First-principles data

[DFT-HSE06] MnWF₆ (space group R3̄): largest magnitude of the magnetisation integrated over one Mn-centred atomic sphere = 4.28 Bohr magnetons, largest magnitude of the magnetisation integrated over one W-centred atomic sphere = 0.95 Bohr magnetons
[DFT-HSE06] α-CoI2 (space group P-3m1): largest magnitude of the magnetisation integrated over one Co-centred atomic sphere = 2.64 Bohr magnetons, largest magnitude of the magnetisation integrated over one I-centred atomic sphere = 0.11 Bohr magnetons
[DFT-HSE06] TlAc₂CoO₆ (space group P4mm): largest magnitude of the magnetisation integrated over one Co-centred atomic sphere = 2.88 Bohr magnetons, largest magnitude of the magnetisation integrated over one O-centred atomic sphere = 0.31 Bohr magnetons
[DFT-HSE06] Ba₄AcIr₃O₁₂ (space group C2/m): largest magnitude of the magnetisation integrated over one Ir-centred atomic sphere = 0.63 Bohr magnetons, largest magnitude of the magnetisation integrated over one O-centred atomic sphere = 0.16 Bohr magnetons
[DFT-HSE06] Fe₅(TeO₃)₆Cl₂ (space group P1): largest magnitude of the magnetisation integrated over one Fe-centred atomic sphere = 4.03 Bohr magnetons, largest magnitude of the magnetisation integrated over one O-centred atomic sphere = 0.19 Bohr magnetons
[DFT-HSE06] LiMnF₄ (space group P2₁/c): largest magnitude of the magnetisation integrated over one Mn-centred atomic sphere = 3.28 Bohr magnetons
[DFT-HSE06] Sr₂CaPaO₆ (space group P2₁/c): largest magnitude of the magnetisation integrated over one O-centred atomic sphere = 0.28 Bohr magnetons
[DFT-HSE06] Cs₂LiMoBr₆ (space group Fm3̄m): largest magnitude of the magnetisation integrated over one Mo-centred atomic sphere = 2.25 Bohr magnetons
[DFT-HSE06] Tl₃AgMn₂Br₉ (space group P3̄m1): largest magnitude of the magnetisation integrated over one Mn-centred atomic sphere = 4.37 Bohr magnetons, largest magnitude of the magnetisation integrated over one Ag-centred atomic sphere = 0.13 Bohr magnetons
[DFT-HSE06] TlAlVF₆ (space group Imma): largest magnitude of the magnetisation integrated over one V-centred atomic sphere = 2.27 Bohr magnetons
[DFT-HSE06] Tl2PbFeBr6 (space group P-1): largest magnitude of the magnetisation integrated over one Fe-centred atomic sphere = 3.61 Bohr magnetons
[DFT-HSE06] Cu₃TiF₈ (space group C222): largest magnitude of the magnetisation integrated over one Cu-centred atomic sphere = 0.49 Bohr magnetons